DFT results

Q: What does r²SCAN give for tetragonal La-In-Al compound La2In8Al (No. 123)?
A: The 5d orbital population per La atom (occupied states) is 2.4, the EF-referenced center of mass of the occupied La 5d partial DOS is -2.34 eV, the 4f orbital population per La atom (occupied states) is 0.2, the EF-referenced center of mass of the occupied La 4f partial DOS is -1.14 eV, the 5s orbital population per In atom (occupied states) is 1.2 and the EF-referenced center of mass of the occupied In 5s partial DOS is -5.17 eV.

Q: What does r²SCAN give for tetragonal Ba-Pd-Zn-Sn compound Ba2Pd4ZnSn3 (No. 115)?
A: The 5s orbital population per Sn atom (occupied states) is 1.6, the EF-referenced center of mass of the occupied Sn 5s partial DOS is -7.40 eV, the 5p orbital population per Sn atom (occupied states) is 3.0 and the EF-referenced center of mass of the occupied Sn 5p partial DOS is -2.50 eV.